At the DD-r²SCANH with spin-orbit coupling level, rhombohedral magnesium zirconium oxide MgZrO3 in R3c shows a calculated bandgap of 7.6 eV.
According to LDA, orthorhombic Cd4SeTeS2 in Amm2 (+1.6% (100) biaxial strain, out-of-plane dimension fixed) (remark: doubtful: the gap is so narrow that the bands may be crossed or inverted) has a calculated bandgap of 0.1 eV.
At the PBEsol level, triclinic silver tin bromide AgSnBr3 in P1 shows a calculated bandgap of 2.2 eV.
According to G0W0 with spin-orbit coupling, hexagonal potassium arsenide K3As in P63/mmc has a calculated bandgap of 1.0 eV.